| Crystal | Space group | System | Functional | Median free path of the heat carriers [nm] | κ-weighted median phonon speed [km/s] | τ_median of heat-conducting phonons [ps] |
|---|---|---|---|---|---|---|
| CaMgSe2 | R-3m | at 600 K | r2SCAN meta-GGA | 6.5 | 2.6 | 2.9 |